DFT results

Ni (nickel) was studied in PET-OMat-S (machine-learned potential), where its unit-cell volume equals 43.06 Å³ and its number of atoms in the cell equals 4. Within r2SCAN+rVV10, Cs2NaYI6 (Fm-3m) is found to have a unit cell volume of 1775 Å³ and a number of atoms in the cell of 40. Within r²SCAN, Cs2ZnSiTe4 (#121) is found to have a volume of the conventional unit cell (16 atoms) of 599.5 Å³. ErAu2 (I4/mmm) was studied in RPBE, where its cell volume V (Z = 2) equals 128.5 Å³. Within r²SCAN, Pt6ZnGa8Ge3 (#115) is found to have a unit cell volume (Z = 1) of 315.7 Å³. Within LDA, BaMgS2 (#59) is found to have a volume of the conventional unit cell (8 atoms) of 193.7 Å³. KZrPO5 (#15) was studied in r²SCAN, where its volume of the conventional unit cell (32 atoms) equals 439.4 Å³. Within PBE+D3, GaIn2 (#139) is found to have a unit cell volume of 144.1 Å³ and a number of formula units Z of 2.